monoclinic HfO2 (space group P21/c), N on O's site next to Y on Hf's site by HSE06 → trap level Et − Ev (4+/3+) 0.71 eV, trap depth Ec − Et (4+/3+) 4.98 eV
cubic InAs (space group No. 216), lithium replacing indium by r2SCAN+rVV10 with HSE06 band edges (remark: further charges may be stable) → trap level Et − Ev (0/−) 0.02 eV, trap depth Ec − Et (0/−) 0.40 eV, trap level Et − Ev (−/2−) 0.09 eV, trap depth Ec − Et (−/2−) 0.34 eV
orthorhombic ScLaO3 (space group No. 62), magnesium replacing lanthanum by HSE06 (remark: further charges may be stable) → trap level Et − Ev (+/−) 0.66 eV, trap depth Ec − Et (+/−) 5.19 eV
CaB4S7 (space group No. 31), sulfur-on-boron antisite defect, at (0.12, 0.67, 0.37) on the 4b Wyckoff position by HSE06 (remark: further charges may be stable) → trap level Et − Ev (3+/+) 0.55 eV, trap depth Ec − Et (3+/+) 3.22 eV, trap level Et − Ev (+/0) 1.36 eV, trap depth Ec − Et (+/0) 2.42 eV, trap level Et − Ev (0/−) 1.54 eV, trap depth Ec − Et (0/−) 2.23 eV
GaHg2AgS4 (space group No. 121), vacancy on the silver sublattice by r2SCAN with HSE06 band edges (remark: further charges may be stable) → trap level Et − Ev (+/−) 0.24 eV, trap depth Ec − Et (+/−) 0.95 eV
Sr2NF (space group No. 227), vacancy on the fluorine sublattice by r2SCAN with HSE06 band edges → trap level Et − Ev (+/0) 0.99 eV, trap depth Ec − Et (+/0) 1.46 eV, trap level Et − Ev (0/−) 2.09 eV, trap depth Ec − Et (0/−) 0.36 eV
Sc2CaO4 (space group No. 227), cobalt replacing scandium by r2SCAN with HSE06 band edges (remark: further charges may be stable) → trap level Et − Ev (2+/+) 0.78 eV, trap depth Ec − Et (2+/+) 4.79 eV, trap level Et − Ev (+/0) 1.79 eV, trap depth Ec − Et (+/0) 3.78 eV, trap level Et − Ev (0/−) 2.87 eV, trap depth Ec − Et (0/−) 2.71 eV
alpha-NaFeO2-type HfSrN2 (space group No. 166), niobium replacing hafnium by HSE06 → trap level Et − Ev (+/0) 1.19 eV, trap depth Ec − Et (+/0) 0.00 eV